DFT results

Pb4CGe3 (space group P3m1)
functional: r2SCAN+rVV10+SOC
density of states within about 0.2 eV of the Fermi energy: 0.268 states/eV per atom

Ca2Pt3O8 (space group C2/m)
functional: r2SCAN
elastic stiffness constant C46: -4.8 GPa

Hf2AsSe2(0001) surface (space group R-3m), Se-terminated, with Hf beneath
functional: r2SCAN+rVV10
work function φ: 5.02 eV

MoWPt4Co2 (space group C2/m), superlattice period 2 + 2
functional: PBEsol
formation enthalpy: -0.21 eV/atom

KAuCl3 (space group P21/c)
functional: r2SCAN+rVV10
computed energy band gap: 0.67 eV

BaCuO2(O2) (space group P-1), (001) slab, O-terminated, with BaO beneath, from the bulk band edges
functional: r2SCAN
E_vac − E_CBM: 3.78 eV

CaAl2TeO6 (space group C2/c)
functional: r2SCAN
electron m* (∥ b): 1.7 m_e
effective mass of electrons at an angle of 8° to the crystallographic c axis: 1.9 m_e
electron eff. mass (8° off the (100) normal): 14 m_e

MgZn4Se4Te (space group Imm2)
functional: PET-MAD-S 1.6 (machine-learned potential)
lowest q = 0 optical phonon frequency ν_opt (minus sign if imaginary): 43.79 cm-1
average κL at room temperature: 11.67 W/(m·K)
isotopically pure lattice thermal conductivity κ_pure at room temperature, averaged over x, y and z: 12.25 W/(m·K)